K3(CO3)F (R-3c) / r2SCAN / bulk elastic modulus 35 GPa
Y4Ge3 (I-43d) / r2SCAN / color coordinate L* 73 / CIELAB a* -1 / b* value 8 / CIELAB chroma 8
CaTiSe3 (P63/mmc) / r²SCAN+rVV10 / ω_p 1.79 eV / √⟨v_F²⟩ 3.05 ×10⁵ m/s / product of electrical resistivity ρ and carrier mean free path λ 52.2 ×10⁻¹⁶ Ω m² / lowest plasma frequency ω_p 1.57 eV / Drude plasma energy (maximum over directions) 2.15 eV / ρλ along the most favorable axis 36.7 ×10⁻¹⁶ Ω m²
MgNb2Co3Sb3 (Cc) / r2SCAN / electron effective mass 1.90 m_e
Y2InC (P63/mmc) / r2SCAN / principal component of the electric field gradient at the carbon site 0.51 ×10²¹ V/m² / asymmetry parameter of the electric field gradient at C 0.00
K2SrP4O12 (I-4), O vacancy, site 8g at 0.19 0.75 0.34, in the growth that favours it most / r²SCAN with HSE06 band edges (remark: further charges may be stable) / ΔE_f(q = +2) with the Fermi energy at the VBM -3.88 eV / ΔE_f(q = +1) with the Fermi energy at the VBM -1.17 eV / ΔE_f(q = 0) with the Fermi energy at the VBM 1.11 eV
Ca2AgO3 (C2/m) / HSE06 / calculated direct band gap 1.53 eV
EuMnOsP2 (I-4m2) / r2SCAN / mean net atomic charge of Eu from Bader analysis 1.37 e / mean net atomic charge of Mn from Bader analysis 0.77 e / mean net atomic charge of Os from Bader analysis -0.40 e / mean net atomic charge of P from Bader analysis -0.87 e